{"compound": "MgAgY", "space_group": "P63/mmc", "method": "r2SCAN", "cell volume [Å³]": 138.3, "number of formula units Z": 2, "volume per atom [Å³]": 23.06}
{"compound": "Rh2Si", "space_group": "Pnma", "method": "PBEsol", "unit-cell volume (12 atoms) [Å³]": 155.4, "volume per atom [Å³]": 12.95}
{"compound": "B3AsSb2", "space_group": "P3m1", "method": "BLYP+D3", "unit cell volume [Å³]": 211.3, "number of atoms in the cell": 12}
{"compound": "PbSbO2I", "space_group": "I4mm", "method": "HSE06+D3", "unit cell volume (10 atoms) [Å³]": 202.6}
{"compound": "ZnWO4", "space_group": "P2/c", "method": "PBEsol", "unit cell volume (Z = 2) [Å³]": 131.6}
{"compound": "TcTl2FCl5", "space_group": "I4mm", "method": "r²SCAN+SOC", "unit-cell volume [Å³]": 452.7, "number of formula units Z": 2, "volume per atom [Å³]": 25.15}
{"compound": "ZnGe3Nb2O9", "space_group": "Cm", "method": "r2SCAN", "volume of the conventional unit cell [Å³]": 402.3, "number of formula units Z": 2}
{"compound": "Ru2CeB2", "space_group": "Fddd", "method": "r2SCAN", "unit cell volume [Å³]": 587.2, "number of formula units Z": 8}